Calculated properties

r²SCAN+rVV10 with HSE06 band edges predicts that the tetragonal Mo$_{2}$B (101)/pyrochlore-type La$_{2}$Zr$_{2}$O$_{7}$ (110) interface (remark: this method failed a lab check: a barrier's change between two metals on one substrate) has an electron injection barrier of 1.79 eV and a hole injection barrier of 3.76 eV.
r²SCAN with HSE06 band edges gives LuSi deposited on SiGe (001) an electron injection barrier of 0.439 eV and a hole injection barrier of 0.595 eV.